Task: estimate the r2SCAN result for tetragonal As1 Ga1 O4 (I4̄).
Answer: B0 25 GPa

Task: estimate the r2SCAN result for orthorhombic Al8 Co2 Sm1 (Pbam).
Answer: B0 113 GPa

Q: What does r2SCAN give for cubic Cs8 Ga5 H15 (Fd3̄)?
A: The B0 is 12 GPa.

Task: estimate the r²SCAN+rVV10 result for Th2ZrS6 (P-62m).
Answer: B0 121 GPa

Task: estimate the r2SCAN result for monoclinic Na1 O7 Rb3 V2 (C2/m).
Answer: B0 35 GPa

Task: estimate the HSEsol result for tetragonal Nb2 Zn1 (P4/nmm).
Answer: B0 151 GPa

Task: estimate the SOGGA result for Ca2ScTaO6 (P4/mmm).
Answer: B0 169 GPa

Q: What does r2SCAN give for hexagonal Al3 Co1 Hf2 (P6₃/mmc)?
A: The B0 is 137 GPa.

Task: estimate the PBEsol result for LuInSi2O7 (C2).
Answer: B0 154 GPa

Q: What does r²SCAN+rVV10 give for monoclinic K1 La1 Se4 Si1 (P2₁)?
A: The B0 is 24 GPa.

Task: estimate the r²SCAN+rVV10 result for monoclinic C₁₆H₁₂CoO₆ (P2₁/c).
Answer: B0 29 GPa

Q: What does PET-OMAD-S (machine-learned potential) give for tetragonal Hf3 Pt4 (I4/mmm)?
A: The B0 is 161 GPa.

Q: What does PBEsol give for monoclinic ordered Sc₂Se₀.₅S₂.₅ (Pm)?
A: The B0 is 45 GPa.

Task: estimate the r2SCAN result for orthorhombic Au1 Ce1 Zn1 (Pnma).
Answer: B0 73 GPa

Task: estimate the r2SCAN result for cubic perovskite SrVO₃.
Answer: B0 198 GPa

Q: What does r²SCAN+U give for cubic Ca1 Mo2 O4 (Fd3̄m)?
A: The B0 is 148 GPa.